DFT results

Mg4Pt5Zr (P4/mmm, #123) / DFT (r2SCAN) / formation energy: -0.9 eV/atom
BeCu2SiTe4 (I-4, #82) / DFT (PBEsol) / formation energy: -0.1 eV/atom